First-principles data

Q: What does SevenNet-l3i5 (machine-learned potential) give for K3TlCl4 (Pm-3m)?
A: The volume of the unit cell is 267.3 Å³, the number of formula units Z is 1 and the volume per atom is 33.42 Å³.

Q: What does r²SCAN+rVV10 give for BaCa2MgSe4 (Cmcm)?
A: The volume of the unit cell (Z = 4) is 890.6 Å³ and the volume per atom is 27.83 Å³.

Task: estimate the DFT (PBEsol) result for SnMgSeTe (R3m).
Answer: volume of the unit cell (hexagonal axes, Z = 3) 313.5 Å³

Task: estimate the DFT (PBE) result for MgZnSi (P-6m2).
Answer: volume of the unit cell 160.5 Å³ and number of atoms in the cell 9

Task: estimate the r²SCAN+rVV10 result for CuHgSeCl (Pbam).
Answer: volume of the unit cell 370.7 Å³ and number of formula units Z 4

Q: What does DFT (PBEsol) give for ordered Sn0.2Si0.3Ge0.5 (C2)?
A: The volume of the unit cell is 476.4 Å³ and the number of atoms in the cell is 20.

Q: What does DFT (r2SCAN) give for rutile (titanium dioxide)?
A: The volume of the unit cell (Z = 2) is 62.41 Å³.

Task: estimate the r²SCAN+D3(BJ) result for FrCsTiCl6 (F-43m).
Answer: volume of the unit cell 1090 Å³, number of atoms in the cell 36 and volume per atom 30.28 Å³

Task: estimate the SevenNet-l3i5 (machine-learned potential) result for TaMoNiGa5 (Pmm2).
Answer: volume of the unit cell (Z = 1) 119.6 Å³

Task: estimate the DFT (r2SCAN) result for MnB2 (P6/mmm) (remark: not the ground state; doubtful).
Answer: volume of the unit cell (Z = 1) 23.94 Å³

Q: What does DFT (LDA) give for Cu5SnSi (P4/mmm)?
A: The volume of the unit cell (7 atoms) is 93.14 Å³.

Q: What does PBE+U give for GdCo12B6 (R-3m)?
A: The volume of the unit cell (hexagonal axes, 57 atoms) is 566.0 Å³ and the volume per atom is 9.930 Å³.

Q: What does r²SCAN+rVV10 give for ordered Ta5Te0.5Se1.5 (P4mm)?
A: The volume of the unit cell is 270.6 Å³ and the number of atoms in the cell is 14.

Task: estimate the DFT (PBEsol) result for SrNiGa6 (P4/mmm).
Answer: volume of the unit cell (8 atoms) 143.9 Å³ and volume per atom 17.99 Å³

Q: What does PET-OMat-S (machine-learned potential) give for SrNaHg2 (Fm-3m)?
A: The volume of the unit cell is 479.4 Å³ and the number of atoms in the cell is 16.

Q: What does DFT (r2SCAN) give for ZnTiO3 (Pna21)?
A: The volume of the unit cell is 199.7 Å³ and the number of atoms in the cell is 20.